Computed values

K6PbGeSe6 [Cm] by r2SCAN+D3(BJ) (remark: doubtful) → harmonic mean of the directional hole effective masses 0.793 m0
gallium nitride, Cd_Ga by DD-RSH-CAM → ZPL of the conduction-band-to-defect transition (initial charge state 0) 2.61 eV, average phonon energy for electron capture in charge state 0 58 meV